DFT (r2SCAN) predicts that amorphous Si70Y24Ta6 oxide (remark: a learned potential made the glass) has a ΔEf of -3.101 eV atom⁻¹.
DFT (r2SCAN) predicts that silicon strontium oxynitride glass (Sr/(Si+Sr) = 0.22, N/(N+O) = 0.18) (remark: a learned potential made the glass) has a ΔEf of -2.639 eV atom⁻¹.
DFT (r2SCAN) gives amorphous Si51Al49 oxynitride with 34% N (remark: a learned potential made the glass) a ΔEf of -2.297 eV atom⁻¹.
DFT (r2SCAN) predicts that Si0.62Y0.27Ta0.11O1.92 glass (remark: a learned potential made the glass) has a ΔEf of -3.135 eV atom⁻¹.